Computed values

[r2SCAN+rVV10] La3GeTe2(102) (space group Fddd, no. 70): surface formation energy = 0.8 J/m^2
[WC] Na2ScCl5 (space group P4/mmm, no. 123) (remark: doubtful): electron effective mass = 2.60 m₀
[r2SCAN+rVV10] ZnSnP2(101) (I-42d)/CdSnP2(101) (I-42d), coincidence cell 3: W_sep = 2.07 J/m^2, shortest interfacial contact distance = 2.39 Å
[DFT-r2SCAN] Cr9Ru4 (space group R-3m, no. 166): largest local spin moment inside an integration sphere = 2.15 μB
[r2SCAN+rVV10] a-Al29.4Ba13.2O57.4 (remark: a learned potential made the glass): density = 3.895 g/cm³, elastic modulus (E) = 72.232 GPa, average cation coordination number = 5.019, mean bond distance = 2.225 Å, per-atom formation energy = -3.256 eV atom⁻¹
[DFT-r2SCAN] BaCa2Au4 (space group Immm, no. 71): incompressibility = 52 GPa
[DFT-PBEsol] Cd3HgS2Te2 (space group P3m1, no. 156), +2% axial strain along [0001] at fixed cross-section: lowest zone-center optical phonon frequency (negative if imaginary) = 20.48 cm-1
[DFT-r2SCAN] Ti3Mo on amorphous SiO2 (remark: a learned potential made the glass): effective work function = 3.861 eV, work function of the metal surface exposed by separating the interface = 3.519 eV
[DFT-r2SCAN] Sm3Ir(001) (space group Pnma, no. 62), top layer Ir, then Sm: surface formation energy = 1.1 J/m^2
[DFT-r2SCAN] SrMgGa3 (space group I-4m2): mean Bader effective charge QB of Sr = 1.35 e, mean Bader effective charge QB of Mg = 1.47 e, mean Bader effective charge QB of Ga = -0.94 e
[r2SCAN+rVV10] PbTiO4 (space group Pca21, no. 29): density = 7.65 g/cm³, E_hull (compound itself excluded from the hull) = 23 meV/atom, cohesive energy Ec = 5.42 eV atom⁻¹
[r2SCAN+rVV10 with HSE06 band edges] film of Re(0001) on MgAl2O4(001): electron barrier height = 3.37 eV